crystal, symmetry, system, functional, remark, result
Mg2In, "P-62m, hexagonal", -, r2SCAN, -, mean atoms-in-molecules (AIM) charge on Mg 1.37 e; mean atoms-in-molecules (AIM) charge on In -2.74 e
Gd3Si5 on top of diamond (001), -, -, r2SCAN with HSE06 band edges, this method failed its lab check; 4f levels left out, electron barrier height 4.35 eV; hole barrier height 0.95 eV
TaSe4, "C2/c, monoclinic", -, r2SCAN+rVV10, -, mass density 6.87 g/cc; formation energy with respect to competing phases 42 meV/atom; atomization energy per atom 4.40 eV per atom; electronic density of states at the Fermi level N(EF) 0.21 per eV per atom
SrIr2Si2, "I4/mmm, tetragonal", -, HSE06, without LO-TO splitting, ω_max(Γ) 406 1/cm
YPd2Au5, "Pbam, orthorhombic", -, r2SCAN, -, ratio of absorption cross-section to particle volume for a small sphere suspended in water at wavelengths of 400 to 700 nm 19 μm²/μm³; ratio of absorption cross-section to particle volume for a small sphere suspended in water at wavelengths of 700 to 1350 nm 4.9 μm²/μm³
Na[B(OH)3][B3O3F2(OH)2], "P-1, triclinic", -, r2SCAN, -, hole eff. mass (7° from a) 7.2 m0; effective mass of holes at 15° to the b-axis 17 m0; hole effective mass at 16° from the normal to the ab plane 37 m0
defect chalcopyrite ZnAl2Te4, -, -, r2SCAN and r2SCAN+rVV10, -, ordinary refractive index 2.716; refractive index for light polarized along the c axis 2.722
TiRu2, "P-6m2, hexagonal", fixed MoRu2 cell, vdW-DF3-opt2, -, density of states within about 0.2 eV of the Fermi energy 1.150 states/eV per atom
ZrW2O8, "P-3m1, trigonal", -, r2SCAN+rVV10, -, ΔHf -2.65 eV per atom
Ca2Pd2Ag (101) surface, "Immm, orthorhombic", "outermost layer Ag, subsurface Ca and, on the other side, outermost layer Ca, subsurface 2 Pd", r2SCAN, -, surface energy averaged over both terminations 0.99 J/m2; mean tensile surface stress τ (in-plane average) 1.3 N/m
Nb5Co4Ge, "P1, triclinic", -, r2SCAN, -, mass density 8.73 g/cc; formation energy with respect to competing phases 116 meV/atom; atomization energy per atom 5.62 eV per atom; electronic density of states at the Fermi level N(EF) 0.61 per eV per atom
HfSn2S5Se, "P3m1, trigonal", -, LDA, -, electron band mass 0.50 m0